{"compound": "Zr3BN5", "space_group": "P-6", "method": "DFT (r2SCAN)", "density [g/cm³]": 5.09, "energy above competing phases [meV/atom]": 431, "cohesive energy [eV/atom]": 6.53}
{"compound": "TaNbGeSi3", "space_group": "P4mm", "method": "DFT (PBEsol)", "density [g/cm³]": 8.05, "energy above competing phases [meV/atom]": 95, "states at Fermi level [per eV per atom]": 0.28}
{"compound": "Cd2SnGeP4", "space_group": "P1", "method": "DFT (PBEsol)", "density [g/cm³]": 4.725, "mean distance to the nearest neighbour [Å]": 2.398, "lattice constant a [Å]": 7.028, "lattice constant b [Å]": 7.040, "lattice constant c [Å]": 8.139}
{"compound": "Ca3Sc(BO3)3", "space_group": "R-3", "method": "DFT (r2SCAN)", "density [g/cm³]": 3.06, "energy above competing phases [meV/atom]": 24, "cohesive energy [eV/atom]": 6.57}
{"compound": "TaV3Mn2Os2", "space_group": "I4mm", "method": "DFT (r2SCAN)", "density [g/cm³]": 12.87, "mean distance to the nearest neighbour [Å]": 2.537, "lattice constant a [Å]": 4.206, "lattice constant c [Å]": 12.02, "mean distance from Ta to its 14 nearest neighbours [Å]": 2.777, "mean distance from V to its 14 nearest neighbours [Å]": 2.750}
{"compound": "Li5PTe", "space_group": "P4/mmm", "method": "DFT (r2SCAN)", "density [g/cm³]": 2.674, "mean distance to the nearest neighbour [Å]": 2.677, "lattice constant a [Å]": 4.303, "lattice constant c [Å]": 6.481, "mean distance from the Te site to its 8 nearest neighbours [Å]": 2.717}
{"compound": "Al2Sn2O5", "space_group": "P2_1", "method": "r2SCAN+rVV10", "density [g/cm³]": 5.35}
{"compound": "Ba3N2", "space_group": "R-3c", "method": "DFT (r2SCAN)", "density [g/cm³]": 5.52, "energy above competing phases [meV/atom]": 128, "cohesive energy [eV/atom]": 3.64, "expt.": "Ba3N2 (phase not stated): density 4.783 g/cm³ (298 K)"}
{"compound": "KCuTe", "space_group": "P6_3/mmc", "method": "DFT (r2SCAN)", "density [g/cm³]": 4.46, "energy above competing phases [meV/atom]": -6, "cohesive energy [eV/atom]": 3.05}
{"compound": "ErPt7", "space_group": "Fm-3m", "method": "DFT (r2SCAN)", "density [g/cm³]": 19.81, "energy above competing phases [meV/atom]": 21, "states at Fermi level [per eV per atom]": 1.09}
{"compound": "Ti5S8", "space_group": "C2/m", "method": "DFT (r2SCAN)", "density [g/cm³]": 3.49, "energy above competing phases [meV/atom]": 2, "cohesive energy [eV/atom]": 5.23, "states at Fermi level [per eV per atom]": 0.39}
{"compound": "Ba2Ag2ZrSe4S", "space_group": "Cm", "method": "hybrid DFT (HSE06)", "density [g/cm³]": 5.834, "mean distance to the nearest neighbour [Å]": 2.761, "lattice constant a [Å]": 13.66, "lattice constant b [Å]": 4.108, "lattice constant c [Å]": 10.88, "β of the conventional cell [°]": 119.9}
{"compound": "Bi2GeSe5", "space_group": "P2_1/c", "method": "r2SCAN+rVV10", "density [g/cm³]": 6.13, "energy above competing phases [meV/atom]": 90, "cohesive energy [eV/atom]": 3.13}
{"compound": "GeIrF8", "space_group": "P-31m", "method": "r2SCAN+rVV10", "density [g/cm³]": 5.91, "energy above competing phases [meV/atom]": 7, "cohesive energy [eV/atom]": 3.95}
{"compound": "Ba2Ca2Bi3", "space_group": "Fdd2", "method": "r2SCAN+rVV10", "density [g/cm³]": 6.29, "energy above competing phases [meV/atom]": 80, "cohesive energy [eV/atom]": 3.42, "states at Fermi level [per eV per atom]": 0.87}
{"compound": "amorphous Al-Si-O (cation ratio Al:Si = 58:42)", "method": "r2SCAN+rVV10", "remark": "a learned potential made the glass", "density [g/cm³]": 2.762, "Young's modulus [GPa]": 112.987, "mean coordination of the cations": 4.335, "mean bond length [Å]": 1.739, "formation energy [eV/atom]": -3.067}
{"compound": "LiAuH2S2", "space_group": "Pm", "method": "DFT (r2SCAN)", "density [g/cm³]": 4.560, "mean distance to the nearest neighbour [Å]": 1.704, "lattice constant a [Å]": 4.782, "lattice constant b [Å]": 4.217, "lattice constant c [Å]": 4.887, "β of the conventional cell [°]": 93.76}
{"compound": "ZrNb2O7", "space_group": "P2_1/c", "method": "r2SCAN+rVV10", "density [g/cm³]": 5.46, "energy above competing phases [meV/atom]": 18, "cohesive energy [eV/atom]": 7.12}
{"compound": "Li2HfN2", "space_group": "P-3m1", "method": "DFT (r2SCAN)", "density [g/cm³]": 7.40, "energy above competing phases [meV/atom]": -111, "cohesive energy [eV/atom]": 5.20}
{"compound": "Ta4Ni2Rh3Ir7", "space_group": "P-4m2", "method": "DFT (r2SCAN)", "density [g/cm³]": 18.10, "energy above competing phases [meV/atom]": 10, "cohesive energy [eV/atom]": 7.36, "states at Fermi level [per eV per atom]": 0.45}
{"compound": "2H-BaCoO3", "space_group": "P6_3/mmc", "method": "DFT (r2SCAN)", "density [g/cm³]": 6.22, "energy above competing phases [meV/atom]": -61, "cohesive energy [eV/atom]": 5.11, "expt.": "density 6.1 g/cm³ (BaNiO3 type)"}
{"compound": "amorphous ZnSnO3", "method": "r2SCAN+rVV10", "remark": "a learned potential made the glass", "density [g/cm³]": 6.31}
{"compound": "Cu2InF6", "space_group": "C2/m", "method": "DFT (r2SCAN)", "remark": "elastically unstable", "density [g/cm³]": 5.13}
{"compound": "Nb2BSe", "space_group": "P6_3/mmc", "method": "DFT (r2SCAN)", "density [g/cm³]": 7.52, "energy above competing phases [meV/atom]": 30, "cohesive energy [eV/atom]": 6.25, "states at Fermi level [per eV per atom]": 0.33}
{"compound": "Bi3SbGe2O10", "space_group": "P1", "method": "DFT (r2SCAN)", "density [g/cm³]": 7.479, "mean distance to the nearest neighbour [Å]": 1.935, "lattice constant a [Å]": 5.364, "lattice constant b [Å]": 5.504, "lattice constant c [Å]": 8.354, "mean distance from Bi to its 6 nearest neighbours [Å]": 2.387}
{"compound": "amorphous Ti-Y-Mg-O (cation ratio Ti:Y:Mg = 61:23:16)", "method": "r2SCAN+rVV10", "remark": "a learned potential made the glass", "density [g/cm³]": 4.177, "Young's modulus [GPa]": 117.001, "mean coordination of the cations": 5.784, "mean bond length [Å]": 2.055, "formation energy [eV/atom]": -3.420}
{"compound": "InGeF5", "space_group": "Immm", "method": "DFT (r2SCAN)", "remark": "elastically unstable", "density [g/cm³]": 4.08}
{"compound": "Sc7W3O20", "space_group": "P2/c", "method": "r2SCAN+U", "density [g/cm³]": 5.64, "energy above competing phases [meV/atom]": 37}
{"compound": "Tutton salt Cs2Cu(SO4)2·6H2O", "method": "r2SCAN+U+rVV10", "density [g/cm³]": 2.97, "energy above competing phases [meV/atom]": -5}
{"compound": "T2-phase Nb5GeB2", "method": "DFT (r2SCAN)", "density [g/cm³]": 8.04, "energy above competing phases [meV/atom]": -37, "cohesive energy [eV/atom]": 6.73, "states at Fermi level [per eV per atom]": 0.37}
{"compound": "Ca8Sb5O2I", "space_group": "I422", "method": "DFT (r2SCAN)", "density [g/cm³]": 3.87, "energy above competing phases [meV/atom]": 148, "cohesive energy [eV/atom]": 3.86}
{"compound": "Ba3O(CO4)", "space_group": "I4/mcm", "method": "DFT (r2SCAN)", "density [g/cm³]": 6.04}